Within r2SCAN, Li2MgHgAs2 (P-4m2) is found to have a cell volume of 121.2 Å³ and a number of formula units Z of 1. Dy2GdTl5 (Cmcm) was studied in PBE+U, where its unit cell volume (Z = 4) equals 878.7 Å³. Within HSE06, B2 ScPt (Pm-3m) is found to have a unit cell volume of 35.30 Å³ and a number of atoms in the cell of 2. Within PBE, InGa6Sb7 (R3m) is found to have a cell volume V (hexagonal axes, Z = 3) of 1301 Å³ and a volume per atom of 30.97 Å³. Within PBEsol, ordered Mg0.875Hg0.125O (Pmmm) is found to have a unit-cell volume (16 atoms) of 161.5 Å³ and a volume per atom of 10.09 Å³. Within BEEF-vdW, HfZrGa (P4/nmm) is found to have a volume of the conventional unit cell (6 atoms) of 124.2 Å³. Within r2SCAN+D3(BJ), Sb3AsS2Se4 (Cm) is found to have a unit cell volume (Z = 2) of 510.4 Å³. Within PBEsol, Mg2PtO4 (Imma) is found to have a cell volume V of 310.2 Å³, a number of atoms in the cell of 28 and a volume per atom of 11.08 Å³. Within r2SCAN, Pd7ZnSb2As2 (I4/mmm) is found to have a unit cell volume (Z = 2) of 451.2 Å³. Within r2SCAN, La21Mo8C12Bi7 (Fm-3m) is found to have a unit cell volume (192 atoms) of 4883 Å³. Within PBEsol, Ca2Al2Se5 (Ima2) is found to have a cell volume V of 864.2 Å³, a number of atoms in the cell of 36 and a volume per atom of 24.00 Å³. Within MACE-MPA-0+D3(BJ) (machine-learned potential), Li2TeI6 (P-31m) is found to have a conventional cell volume of 312.0 Å³ and a number of formula units Z of 1. Within PET-OMat-S (machine-learned potential), Ga2AlP3 (P3m1) is found to have a cell volume V of 125.2 Å³ and a number of atoms in the cell of 6. AgHTeO3 (P21) was studied in r2SCANh, where its unit cell volume equals 174.0 Å³ and its number of formula units Z equals 2. Within HSE06, Co2PtSiO4 (Fmm2) is found to have a cell volume (32 atoms) of 390.5 Å³. ordered ZnTe0.25Se0.75 (P-43m) was studied in Stillinger-Weber (force field), where its volume of the unit cell equals 194.4 Å³ and its number of atoms in the cell equals 8.